formula, space group, system, experiment, method, result
B2 AuZn, -, -, a = 3.146 Å (B2 (CsCl type)), PBEsol, volumetric mass density 14.21 g/cm^3; mean nearest-neighbour distance 2.710 Å; cell parameter a 3.130 Å; ⟨d⟩ from the Zn site to its 8 NNs 2.710 Å
Ba3PbN, Pm-3m, no spin, -, PBE, volumetric mass density 6.06 g/cm^3; cohesive energy of the solid 3.27 eV/atom; density of states at the Fermi energy 1.57 per eV per atom
O28P5V3Zr4, No. 2, -, -, r2SCAN, volumetric mass density 3.07 g/cm^3; E_compound − E_competing phases 8 meV/atom; cohesive energy of the solid 6.20 eV/atom
CaFe2SiO6, Cc, -, -, r²SCAN+U, volumetric mass density 3.96 g/cm^3
BaBeP2Sr, No. 12, -, -, r2SCAN, volumetric mass density 3.92 g/cm^3; cohesive energy of the solid 3.95 eV/atom
As3Ba2W3, No. 187, -, -, r²SCAN+rVV10, volumetric mass density 9.07 g/cm^3; E_compound − E_competing phases 67 meV/atom; cohesive energy of the solid 5.50 eV/atom; density of states at the Fermi energy 0.14 per eV per atom
FeVO4·H2O, No. 2, -, density = 3.28 g/cm³ (schubnelite), r²SCAN+U, volumetric mass density 3.28 g/cm^3; E_compound − E_competing phases -12 meV/atom
BiO7Ti8, No. 65, -, -, r2SCAN, volumetric mass density 5.89 g/cm^3; E_compound − E_competing phases 29 meV/atom; cohesive energy of the solid 6.18 eV/atom; density of states at the Fermi energy 0.44 per eV per atom
Ba2Se4Si, No. 11, -, "density = 4.9 g/cm³ (monoclinic, calculated from X-ray cell)", r²SCAN+rVV10, volumetric mass density 4.89 g/cm^3; E_compound − E_competing phases -83 meV/atom; cohesive energy of the solid 4.59 eV/atom
As2F2HfO6, No. 147, -, -, r2SCAN, volumetric mass density 4.42 g/cm^3; E_compound − E_competing phases 28 meV/atom; cohesive energy of the solid 5.04 eV/atom
C8Cs3, No. 187, -, -, r²SCAN+rVV10, volumetric mass density 2.49 g/cm^3; E_compound − E_competing phases 21 meV/atom; cohesive energy of the solid 5.87 eV/atom; density of states at the Fermi energy 0.44 per eV per atom
La4Mn2O12PdPt, No. 2, -, -, r²SCAN+U, volumetric mass density 7.53 g/cm^3; E_compound − E_competing phases 52 meV/atom
Cd2Co6Th3Y8, No. 8, -, -, r2SCAN, volumetric mass density 7.21 g/cm^3; E_compound − E_competing phases 98 meV/atom; cohesive energy of the solid 4.36 eV/atom; density of states at the Fermi energy 0.64 per eV per atom
Fe2Mo3O12, No. 44, -, -, r²SCAN+U, volumetric mass density 2.31 g/cm^3
BaO6PbTi2, No. 107, -, -, r2SCAN, volumetric mass density 6.84 g/cm^3; E_compound − E_competing phases 5 meV/atom; cohesive energy of the solid 6.10 eV/atom
LaAlGeH, P4/nmm, -, -, PBEsol, volumetric mass density 5.74 g/cm^3; density of states at the Fermi energy 0.35 per eV per atom
Br5GeMg2P, No. 156, -, -, r²SCAN+rVV10, volumetric mass density 3.90 g/cm^3; E_compound − E_competing phases 28 meV/atom; cohesive energy of the solid 3.29 eV/atom
MgNiSi, Cmcm, no spin, -, r2SCAN, volumetric mass density 4.61 g/cm^3; cohesive energy of the solid 4.09 eV/atom; density of states at the Fermi energy 0.194 per eV per atom
AsMnNiO5, No. 15, -, -, r2SCAN, volumetric mass density 4.87 g/cm^3; E_compound − E_competing phases 31 meV/atom; cohesive energy of the solid 4.66 eV/atom
O7STe2, No. 31, -, density = 4.61 g/cm³ (calculated from X-ray cell), r²SCAN+D4, volumetric mass density 4.61 g/cm^3; E_compound − E_competing phases -47 meV/atom
NiO6Pt3, No. 65, -, -, r²SCAN+U, volumetric mass density 11.01 g/cm^3; E_compound − E_competing phases -21 meV/atom
BBa2O6Ru, No. 166, -, -, r2SCAN, volumetric mass density 5.92 g/cm^3; cohesive energy of the solid 5.72 eV/atom
Cs2I6NaV, No. 12, -, -, r²SCAN+rVV10, volumetric mass density 4.50 g/cm^3; E_compound − E_competing phases 18 meV/atom; cohesive energy of the solid 2.93 eV/atom
CrB-type BNi, -, -, density = 7.13 g/cm³ (CrB type), r2SCAN, volumetric mass density 7.31 g/cm^3; E_compound − E_competing phases 2 meV/atom; cohesive energy of the solid 5.67 eV/atom; density of states at the Fermi energy 0.26 per eV per atom
F7HK3NbO, No. 15, -, -, r2SCAN, volumetric mass density 2.88 g/cm^3; E_compound − E_competing phases 16 meV/atom; cohesive energy of the solid 4.56 eV/atom
B2Co13Y3, No. 191, -, -, r2SCAN, volumetric mass density 7.60 g/cm^3; E_compound − E_competing phases 46 meV/atom; cohesive energy of the solid 4.95 eV/atom; density of states at the Fermi energy 0.91 per eV per atom
CsPCl6, C2/c, -, -, r²SCAN+rVV10, volumetric mass density 2.96 g/cm^3; E_compound − E_competing phases -20 meV/atom; cohesive energy of the solid 2.75 eV/atom
Br6K2Se, No. 225, -, -, r²SCAN+rVV10, volumetric mass density 3.80 g/cm^3; E_compound − E_competing phases 8 meV/atom; cohesive energy of the solid 2.50 eV/atom
MoSi2-type Ti2Zn, -, -, -, PBE, volumetric mass density 5.45 g/cm^3; E_compound − E_competing phases -19 meV/atom; cohesive energy of the solid 4.05 eV/atom; density of states at the Fermi energy 1.08 per eV per atom
F5Mn2, No. 15, -, "F5Mn2 (phase not stated): density = 3.86 g/cm³ (powder, directly measured, not X-ray)", r²SCAN+U, volumetric mass density 3.73 g/cm^3; E_compound − E_competing phases 31 meV/atom
BaFeH8, P4/nmm, -, -, r2SCAN, volumetric mass density 3.62 g/cm^3; E_compound − E_competing phases 8 meV/atom; cohesive energy of the solid 2.78 eV/atom
Cs2MnS2, Ibam, -, -, PBE, volumetric mass density 3.84 g/cm^3; E_compound − E_competing phases -38 meV/atom; cohesive energy of the solid 3.31 eV/atom